Calculations on Zr on Tb's site in Cs3Tb2DyS6 in C2/m (in the growth that favours it most) with r2SCAN+rVV10 with HSE06 band edges (remark: further charges may be stable) yield a formation energy ΔE$_f$ with the Fermi level at the center of the bandgap of -0.50 eV.